{"compound": "hexagonal SnTe2Zn", "space_group": "P63mc", "method": "optPBE-vdW", "cell volume [Å³]": 284.0, "number of formula units Z": 2}
{"compound": "Ca2MgO3", "space_group": "P-3m1", "method": "DFT (r2SCAN)", "cell volume [Å³]": 73.50, "number of formula units Z": 1}